DFT results

r2SCAN meta-GGA gives Y2RhIr3Si4 (space group #115) a plasma frequency of 4.03 eV, a rms Fermi velocity of 5.08 ×10⁵ m/s, a resistivity times mean free path of 18.7 ×10⁻¹⁶ Ω m², a lowest plasma frequency of 3.72 eV, a highest plasma frequency of 4.59 eV and a resistivity times mean free path along best axis of 15.1 ×10⁻¹⁶ Ω m².
HSE06+D3 gives MgGa2Te2S2 (space group R-3m) a magnetic moment of 0.00 μB/atom.
r2SCAN+rVV10 predicts that AgUSe3 (space group #148) has a mean Bader basin volume (Ag) of 19.8 Å³, a mean Bader basin volume (U) of 19.7 Å³ and a mean Bader basin volume (Se) of 30.9 Å³.
r2SCAN+rVV10 gives KNaNbBr6 (space group #163) an energy above hull of 52 meV/atom, a cohesive energy of 3.36 eV/atom and a density of 3.54 g/cm³.